Simulation summary

Within r2SCAN+rVV10, a WSi₂ (001)/CdTe (100) junction (remark: this method failed a lab check: work of separation) is found to have an interfacial work of separation of 0.934 J/m^2.